DFT results

tetragonal Au2SrO4 (space group I41/a, No. 88), oxygen interstitial (O_i), in equilibrium with the phases into which the crystal would decompose
functional: r²SCAN with HSE06 band edges
remark: further charges may be stable
energy of formation for net charge 0 with the electron chemical potential at the VBM: 2.46 eV
energy of formation for net charge -2 with the electron chemical potential at the VBM: 9.67 eV

anti-K2NiF4-type Bi2Ca4O, calcium interstitial (Ca_i), in the growth that favours it most
functional: r²SCAN+rVV10 with HSE06 band edges
remark: further charges may be stable
energy of formation for net charge 0 with the electron chemical potential at the VBM: 2.89 eV

rhombohedral MgB9N (space group R-3m, No. 166), phosphorus substitutional on nitrogen (PN), in the growth that favours it most
functional: r²SCAN with HSE06 band edges
energy of formation for net charge +1 with the electron chemical potential at the VBM: 1.73 eV
energy of formation for net charge 0 with the electron chemical potential at the VBM: 1.85 eV
energy of formation for net charge -1 with the electron chemical potential at the VBM: 4.64 eV

tetragonal AlCd2AgO4 (space group I-42m, No. 121), cadmium-on-silver antisite defect (CdAg), in equilibrium with the phases into which the crystal would decompose
functional: r²SCAN with HSE06 band edges
remark: further charges may be stable; Its formation energy is below zero at every Fermi level, so either the crystal takes up this defect in bulk, or a competing phase that would limit it isn't listed
energy of formation for net charge +1 with the electron chemical potential at the VBM: -1.48 eV

orthorhombic Sc2SeS2 (space group Immm, No. 71), selenium vacancy defect (VSe), in the growth that favours it most
functional: r²SCAN with HSE06 band edges
remark: further charges may be stable
energy of formation for net charge +2 with the electron chemical potential at the VBM: -0.87 eV
energy of formation for net charge +1 with the electron chemical potential at the VBM: 1.03 eV

monoclinic Mo4Nd2TlLiO16 (space group C2/c, No. 15), magnesium substitutional on neodymium (MgNd), in the growth that favours it most
functional: r²SCAN with HSE06 band edges
remark: further charges may be stable
energy of formation for net charge 0 with the electron chemical potential at the VBM: 1.77 eV
energy of formation for net charge -1 with the electron chemical potential at the VBM: 2.79 eV

trigonal SnAlSbO6 (space group P-31c, No. 163), oxygen vacancy defect (VO), in the growth that favours it most
functional: r²SCAN with HSE06 band edges
remark: further charges may be stable
energy of formation for net charge +2 with the electron chemical potential at the VBM: -2.34 eV
energy of formation for net charge +1 with the electron chemical potential at the VBM: -0.11 eV
energy of formation for net charge 0 with the electron chemical potential at the VBM: 2.26 eV

double perovskite TaInSr2O6, indium vacancy defect (VIn), in the growth that favours it most
functional: r²SCAN with HSE06 band edges
energy of formation for net charge +1 with the electron chemical potential at the VBM: 3.56 eV
energy of formation for net charge 0 with the electron chemical potential at the VBM: 5.09 eV
energy of formation for net charge -2 with the electron chemical potential at the VBM: 7.85 eV
energy of formation for net charge -3 with the electron chemical potential at the VBM: 9.31 eV

inverse spinel Mg2SnO4 (space group Imma), V on Sn's site, in the growth that favours it most
functional: r²SCAN with HSE06 band edges
energy of formation for net charge +1 with the electron chemical potential at the VBM: -1.70 eV
energy of formation for net charge -1 with the electron chemical potential at the VBM: 4.20 eV

orthorhombic Ta2MgO6 (space group Pbcn, No. 60), titanium substitutional on tantalum (TiTa), in the growth that favours it most
functional: r²SCAN with HSE06 band edges
energy of formation for net charge +3 with the electron chemical potential at the VBM: 0.03 eV
energy of formation for net charge +2 with the electron chemical potential at the VBM: 0.18 eV
energy of formation for net charge 0 with the electron chemical potential at the VBM: 1.86 eV
energy of formation for net charge -1 with the electron chemical potential at the VBM: 3.04 eV
energy of formation for net charge -2 with the electron chemical potential at the VBM: 8.38 eV

SrLa2S2F4 (space group I4/mmm), F vacancy, in the growth that favours it most
functional: r²SCAN with HSE06 band edges
energy of formation for net charge +1 with the electron chemical potential at the VBM: -1.60 eV
energy of formation for net charge 0 with the electron chemical potential at the VBM: 1.10 eV

triclinic SrSbS2F (space group P-1, No. 2), strontium-on-antimony antisite defect (SrSb), site 2i at 0.27 0.6 0.63, in the growth that favours it most
functional: r²SCAN+rVV10 with HSE06 band edges
energy of formation for net charge +1 with the electron chemical potential at the VBM: -0.35 eV
energy of formation for net charge 0 with the electron chemical potential at the VBM: 1.24 eV
energy of formation for net charge -1 with the electron chemical potential at the VBM: 2.17 eV

tetragonal AlInSb2 (space group I-42d, No. 122), indium vacancy defect (VIn), in the growth that favours it most
functional: r²SCAN+rVV10 with HSE06 band edges
energy of formation for net charge -2 with the electron chemical potential at the VBM: 3.50 eV
energy of formation for net charge -3 with the electron chemical potential at the VBM: 4.14 eV

ScRhF6 (space group R-3), F vacancy, in the growth that favours it most
functional: r²SCAN with HSE06 band edges
energy of formation for net charge +1 with the electron chemical potential at the VBM: 0.36 eV
energy of formation for net charge 0 with the electron chemical potential at the VBM: 1.99 eV
energy of formation for net charge -1 with the electron chemical potential at the VBM: 5.67 eV

rhombohedral SrC2O2N2 (space group R3c, No. 161), oxygen-on-nitrogen antisite defect (ON), site 18b at 0.04 0.13 0.38, in equilibrium with the phases into which the crystal would decompose
functional: r²SCAN with HSE06 band edges
energy of formation for net charge 0 with the electron chemical potential at the VBM: 3.26 eV
energy of formation for net charge -1 with the electron chemical potential at the VBM: 7.06 eV

marcasite FeS2 (space group Pnnm), O on S's site, in the growth that favours it most
functional: r²SCAN with HSE06 band edges
energy of formation for net charge +1 with the electron chemical potential at the VBM: 1.50 eV
energy of formation for net charge 0 with the electron chemical potential at the VBM: 1.89 eV
energy of formation for net charge -1 with the electron chemical potential at the VBM: 3.63 eV
energy of formation for net charge -2 with the electron chemical potential at the VBM: 5.64 eV

trigonal Hf2N2S (space group P-3m1, No. 164), aluminum substitutional on hafnium (AlHf), in the growth that favours it most
functional: r²SCAN with HSE06 band edges
energy of formation for net charge 0 with the electron chemical potential at the VBM: 2.64 eV
energy of formation for net charge -1 with the electron chemical potential at the VBM: 2.65 eV

orthorhombic MgCa3O4 (space group Cmmm, No. 65), magnesium vacancy defect (VMg), in the growth that favours it most
functional: r²SCAN with HSE06 band edges
energy of formation for net charge +2 with the electron chemical potential at the VBM: 3.39 eV
energy of formation for net charge +1 with the electron chemical potential at the VBM: 3.43 eV
energy of formation for net charge -1 with the electron chemical potential at the VBM: 3.96 eV
energy of formation for net charge -2 with the electron chemical potential at the VBM: 5.29 eV

tetragonal AgBaTeF (space group P4/nmm, No. 129), fluorine-on-tellurium antisite defect (FTe), in the growth that favours it most
functional: r²SCAN+rVV10 with HSE06 band edges
remark: further charges may be stable
energy of formation for net charge +1 with the electron chemical potential at the VBM: 1.39 eV
energy of formation for net charge 0 with the electron chemical potential at the VBM: 2.24 eV
energy of formation for net charge -1 with the electron chemical potential at the VBM: 2.94 eV
energy of formation for net charge -2 with the electron chemical potential at the VBM: 5.45 eV
energy of formation for net charge -3 with the electron chemical potential at the VBM: 8.13 eV

matlockite-type NdOCl, nitrogen substitutional on oxygen (NO), in the growth that favours it most
functional: r²SCAN with HSE06 band edges
energy of formation for net charge +3 with the electron chemical potential at the VBM: -2.84 eV
energy of formation for net charge +2 with the electron chemical potential at the VBM: -2.12 eV
energy of formation for net charge 0 with the electron chemical potential at the VBM: 1.79 eV
energy of formation for net charge -1 with the electron chemical potential at the VBM: 4.12 eV

β-Ga2O3, lithium in an interstitial position (Li_i), in the growth that favours it most
functional: r²SCAN with HSE06 band edges
energy of formation for net charge +1 with the electron chemical potential at the VBM: -1.48 eV
energy of formation for net charge 0 with the electron chemical potential at the VBM: 2.67 eV

rhombohedral DyTlSe2 (space group R-3m, No. 166), selenium interstitial (Se_i), in the growth that favours it most
functional: r²SCAN+rVV10 with HSE06 band edges
remark: further charges may be stable
energy of formation for net charge 0 with the electron chemical potential at the VBM: 1.75 eV
energy of formation for net charge -1 with the electron chemical potential at the VBM: 2.35 eV
energy of formation for net charge -2 with the electron chemical potential at the VBM: 3.14 eV

triclinic RbSbS2 (space group P-1, No. 2), antimony vacancy defect (VSb), site 2i at 0.31 0.42 0.85, in the growth that favours it most
functional: r²SCAN+rVV10 with HSE06 band edges
remark: further charges may be stable
energy of formation for net charge +3 with the electron chemical potential at the VBM: -0.25 eV
energy of formation for net charge +1 with the electron chemical potential at the VBM: -0.02 eV
energy of formation for net charge -1 with the electron chemical potential at the VBM: 2.25 eV
energy of formation for net charge -3 with the electron chemical potential at the VBM: 5.56 eV

hexagonal AgCaP (space group P-62m, No. 189), lithium substitutional on calcium (LiCa), in the growth that favours it most
functional: r²SCAN with HSE06 band edges
energy of formation for net charge 0 with the electron chemical potential at the VBM: 0.25 eV
energy of formation for net charge -1 with the electron chemical potential at the VBM: 0.28 eV

chalcopyrite CuGaSe2 (space group I-42d), Cu vacancy, in the growth that favours it most
functional: r²SCAN with HSE06 band edges
energy of formation for net charge 0 with the electron chemical potential at the VBM: 0.33 eV
energy of formation for net charge -1 with the electron chemical potential at the VBM: 0.38 eV

PtS (space group P42/mmc), Br on S's site, in the growth that favours it most
functional: r²SCAN with HSE06 band edges
remark: further charges may be stable
energy of formation for net charge +1 with the electron chemical potential at the VBM: 1.17 eV
energy of formation for net charge 0 with the electron chemical potential at the VBM: 2.80 eV

bixbyite Dy2O3, carbon substitutional on oxygen (CO), in the growth that favours it most
functional: r²SCAN with HSE06 band edges
energy of formation for net charge +4 with the electron chemical potential at the VBM: -7.08 eV
energy of formation for net charge +3 with the electron chemical potential at the VBM: -4.71 eV
energy of formation for net charge +2 with the electron chemical potential at the VBM: -2.30 eV
energy of formation for net charge +1 with the electron chemical potential at the VBM: 0.72 eV
energy of formation for net charge -1 with the electron chemical potential at the VBM: 6.95 eV
energy of formation for net charge -2 with the electron chemical potential at the VBM: 11.09 eV

Al2SiO5 (space group Pnnm), interstitial H, in the growth that favours it most
functional: r²SCAN with HSE06 band edges
energy of formation for net charge +1 with the electron chemical potential at the VBM: -2.30 eV
energy of formation for net charge 0 with the electron chemical potential at the VBM: 2.96 eV
energy of formation for net charge -1 with the electron chemical potential at the VBM: 6.64 eV

tetragonal Al2CS (space group P-4m2, No. 115), carbon-on-aluminum antisite defect (CAl), in the growth that favours it most
functional: r²SCAN with HSE06 band edges
energy of formation for net charge +1 with the electron chemical potential at the VBM: 2.13 eV
energy of formation for net charge 0 with the electron chemical potential at the VBM: 3.27 eV

wurtzite ZnO (space group P63mc), Pm on Zn's site, in the growth that favours it most
functional: r²SCAN with HSE06 band edges
remark: further charges may be stable
energy of formation for net charge +1 with the electron chemical potential at the VBM: -1.41 eV
energy of formation for net charge 0 with the electron chemical potential at the VBM: 1.09 eV

monoclinic AlCuTeS (space group Cc, No. 9), hydrogen in an interstitial position (H_i), in the growth that favours it most
functional: r²SCAN with HSE06 band edges
energy of formation for net charge +1 with the electron chemical potential at the VBM: 1.07 eV
energy of formation for net charge 0 with the electron chemical potential at the VBM: 1.85 eV
energy of formation for net charge -1 with the electron chemical potential at the VBM: 2.79 eV

Sc2Mo3O12 (space group Pbcn), N on O's site, site 8d at 0.03 0.32 0.42, in the growth that favours it most
functional: r²SCAN with HSE06 band edges
energy of formation for net charge 0 with the electron chemical potential at the VBM: 3.69 eV
energy of formation for net charge -1 with the electron chemical potential at the VBM: 6.09 eV